According to r²SCAN, Co₂SbAs (space group Pmma) has a volume of the conventional unit cell of 122.8 Å³ and a number of formula units Z of 2.
According to GGA-PBE, sodium yttrium sulfide (NaYS₂) (space group R-3m) has a volume of the conventional unit cell (hexagonal axes, Z = 3) of 275.0 Å³.
According to r2SCAN+rVV10, TaIr (space group I4₁/amd) has a volume of the conventional unit cell (Z = 4) of 127.2 Å³.
According to MACE-MPA-0 (machine-learned potential), ruthenium (Ru) has a volume of the conventional unit cell of 27.73 Å³ and a number of atoms in the cell of 2.
At the DFT-LDA level, CrFeIr2 (space group Pmmm) shows a volume of the conventional unit cell of 49.12 Å³, a number of formula units Z of 1 and a volume per atom of 12.28 Å³.
According to GGA-PBEsol, In₁₂SeS₃ (space group R-3m) has a volume of the conventional unit cell (hexagonal axes) of 1196 Å³ and a number of formula units Z of 3.
According to HSE, Mg₂ZnO₃ (space group Cmc2₁) has a volume of the conventional unit cell (24 atoms) of 284.2 Å³.
According to GGA-PBE, SmRhIn (space group P-62m) has a volume of the conventional unit cell of 200.2 Å³ and a number of atoms in the cell of 9.
According to PET-OMat-S (machine-learned potential), Mo₃Ni (space group Pm-3n) has a volume of the conventional unit cell (8 atoms) of 116.1 Å³ and a volume per atom of 14.51 Å³.
At the r2SCAN+rVV10 level, Ba₃Co₂F₁₂ (space group Pn-3m) shows a volume of the conventional unit cell of 510.3 Å³ and a number of atoms in the cell of 34.
At the GGA-PBEsol level, ZrV₃Si₈ (space group Cm) shows a volume of the conventional unit cell of 326.6 Å³, a number of formula units Z of 2 and a volume per atom of 13.61 Å³.
At the r²SCAN level, potassium tetrafluorobromate (KBrF₄) (space group I4/mcm) shows a volume of the conventional unit cell of 421.0 Å³ and a number of atoms in the cell of 24.